Calculated properties

compound, theory, remark, harmonic vibrational heat capacity per unit mass at 500 K [kJ/(kg K)], harmonic vibrational heat capacity per unit mass at 600 K [kJ/(kg K)]
(Ga2O3)0.299(ZnO)0.481(WO3)0.221 glass, r²SCAN+rVV10, a learned potential made the glass, 0.504, 0.522
Si36As24Te40 glass, r²SCAN+rVV10, a learned potential made the glass, 0.304, 0.307